Calculated properties

## ordered In<sub>0.5</sub>Ga<sub>0.5</sub>Bi (space group Pmm2)
PET-OMat-S (machine-learned potential) results
remark: doubtful: it relaxed to a cell whose proportions differ from the given one's by over 8%
cell volume V: 115.0 Å³
number of atoms in the cell: 4

## Li1 Rh1 Tl2 (space group Fm-3m)
GGA-PBEsol results
cell volume V (Z = 4): 287.7 Å³

## orthorhombic perovskite LaInO<sub>3</sub>
SevenNet-0 (machine-learned potential) results
cell volume V (Z = 4): 289.7 Å³

## Nb1 Ni2 Zn1 (space group P4/mmm)
r²SCAN results
cell volume V (4 atoms): 51.27 Å³

## Cd1 Se2 Sn1 (space group P-6m2)
r²SCAN+rVV10 results
cell volume V (Z = 2): 271.5 Å³

## C3 Ge1 Sn4 (space group P3m1)
LDA results
cell volume V: 141.8 Å³
number of formula units Z: 1

## Bi2 O8 Ta1 Y1 (space group Cmmm)
SevenNet-0 (machine-learned potential) results
cell volume V (Z = 2): 355.0 Å³

## Hf1 O4 Si1 (space group Cmmm)
GGA-PBEsol results
cell volume V: 121.2 Å³
number of atoms in the cell: 12
volume per atom: 10.10 Å³

## K1 Mn1 O4 V1 (space group P2<sub>1</sub>/c)
r²SCAN+U results
cell volume V (Z = 4): 456.7 Å³

## Ge1 S4 Zn2 (space group I-4)
r²SCAN results
cell volume V: 289.2 Å³
number of formula units Z: 2
volume per atom: 20.66 Å³

## Au2 Rh1 Zn3 (space group P4/mmm)
PET-OMat-S (machine-learned potential) results
cell volume V: 92.49 Å³
number of atoms in the cell: 6
volume per atom: 15.41 Å³

## Sb1 Sn1 (space group I-4m2)
GGA-PBE results
cell volume V: 119.5 Å³
number of atoms in the cell: 4

## Pt1 Ta5 (space group Cmmm)
BEEF-vdW results
cell volume V: 213.0 Å³
number of atoms in the cell: 12

## Na3Ca3AlAs4 (space group P63mc)
r²SCAN+rVV10 results
cell volume V: 543.2 Å³
number of formula units Z: 2
volume per atom: 24.69 Å³

## GaB3N4 (space group P-43m)
GGA-PBEsol results
cell volume V: 57.07 Å³
number of atoms in the cell: 8

## Cl2 H1 Na3 (space group P-3m1)
r²SCAN results
cell volume V (Z = 1): 118.3 Å³

## As1 F6 Li1 Sn1 (space group P3)
r²SCAN+rVV10 results
cell volume V (9 atoms): 132.8 Å³

## Ba1 Ge1 Mn1 (space group P4/nmm)
r²SCAN+rVV10 results
cell volume V (6 atoms): 157.4 Å³

## ordered Si<sub>0.75</sub>Sn<sub>0.25</sub> (space group Fm-3m)
SevenNet-l3i5 (machine-learned potential) results
cell volume V: 292.0 Å³
number of atoms in the cell: 16

## Bi3 In1 Se3 Te3 (space group R3m)
GFN1-xTB (tight binding) results
cell volume V (hexagonal axes): 834.6 Å³
number of atoms in the cell: 30

## BiSe (space group I4/mmm)
rev-vdW-DF2 results
cell volume V: 242.7 Å³
number of formula units Z: 4

## InCuFe2Se4 (space group I-42m)
MACE-MPA-0 (machine-learned potential) results
cell volume V: 378.4 Å³
number of atoms in the cell: 16

## Ir1 Ni5 Rh2 (space group I4/mmm)
MACE-MPA-0 (machine-learned potential) results
cell volume V (Z = 2): 198.2 Å³
volume per atom: 12.39 Å³

## Ra3Au2 (space group R-3)
r²SCAN results
cell volume V (hexagonal axes): 1877 Å³
number of formula units Z: 9